Calculated properties

Q: What does r²SCAN+rVV10 give for a film of orthorhombic Ca2SnO4 (101) on tetragonal BaTiO3 (110)?
A: The work of separation is 1.30 J/m², the shortest distance across is 1.86 Å and the interface dipole is -0.780 eV.

Q: What does r²SCAN give for La2CoNi2 [C2/m]?
A: The largest spin moment within a sphere is 1.52 μB.

Q: What does HSE06 give for C6H6O2S [P21/c]?
A: The computed band gap is 3.06 eV.

Task: estimate the r²SCAN result for Sc4Ni3Al16 [P4/mmm].
Answer: interband ε2 (0.5 eV) 44, interband ε2 (0.75 eV) 46, interband ε2 (1 eV) 36, interband ε2 (1.25 eV) 27, interband ε2 (1.5 eV) 27 and interband ε2 (2 eV) 24

Q: What does r²SCAN give for Y2Pt3Cu [P63/mmc]?
A: The absorption of a small sphere in water (400 to 700 nm) is 12 μm²/μm³ and the absorption of a small sphere in water (700 to 1350 nm) is 5.1 μm²/μm³.

Q: What does r²SCAN give for ZnMnAl4Se8 [C2]?
A: The energy above hull is 1 meV/atom, the cohesive energy is 3.81 eV/atom and the density is 4.14 g/cm³.

Task: estimate the r²SCAN result for Cu2ZnAl [Pmm2].
Answer: formation energy -0.18 eV/atom

Task: estimate the r²SCAN result for YCuMo2O8 [P-1].
Answer: hole mass (harmonic mean over directions) 2.235 m_e and median energy of the optical transitions 5.000 eV

Task: estimate the r²SCAN result for NiRhAs [P4/nmm].
Answer: wavelength (dip in reflectance) 510 nm and reflectance (dip in reflectance) 49 %

Q: What does r²SCAN+U+rVV10 shifted to the HSE06 gap give for Rb3PbCr2Cl9 [C2]?
A: The refractive index at long wavelengths is 1.84, the electronic permittivity is 3.40, the refractive index at 589 nm is 1.95, the birefringence at long wavelengths is 0.055, the birefringence at 589 nm is 0.102 and the onset of direct absorption at 1 per μm is 2.54 eV.

Q: What does r²SCAN+rVV10 give for amorphous Zn-Si-W-O (cation ratio Zn:Si:W = 58:30:12) (remark: a learned potential made the glass)?
A: The electronic dielectric constant is 3.19 and the static dielectric constant is 9.50.

Q: What does r²SCAN+rVV10 give for Ag4Te2SeS5 [Amm2]?
A: The absorption of a small sphere in water (400 to 700 nm) is 12 μm²/μm³ and the absorption of a small sphere in water (700 to 1350 nm) is 4.0 μm²/μm³.